Simulation summary

Crystal, Space group, System, Theory, Result
Lu2Ru1.25Sn0.75O7, Fd-3m, random alloy, DFT (r2SCAN), mean sizes of spin moments in atomic spheres (Ru) 1.20 μB
LaTi0.25Sc0.75O3, Pnma, random alloy, r2SCAN+U, mean sizes of spin moments in atomic spheres (Ti) 0.66 μB
Sr3Fe3Nb0.4Sb0.6Si2O14, P321, random alloy, r2SCAN+U, mean sizes of spin moments in atomic spheres (Fe) 3.82 μB; mean sizes of spin moments in atomic spheres (O) 0.10 μB
(Nb0.75Cr0.25)2AlC, P6_3/mmc, random alloy, DFT (r2SCAN), mean sizes of spin moments in atomic spheres (Cr) 1.90 μB
Co2MnGa0.5Sb0.5, Fm-3m, random alloy, DFT (r2SCAN), mean sizes of spin moments in atomic spheres (Co) 1.06 μB; mean sizes of spin moments in atomic spheres (Mn) 3.27 μB; mean sizes of spin moments in atomic spheres (Ga) 0.07 μB
Cd0.75Ti0.25S, P6_3mc, random alloy, r2SCAN+rVV10, mean sizes of spin moments in atomic spheres (Ti) 1.39 μB
(La0.375Gd0.625)2O3, P-3m1, random alloy, DFT (r2SCAN), mean sizes of spin moments in atomic spheres (Gd) 6.84 μB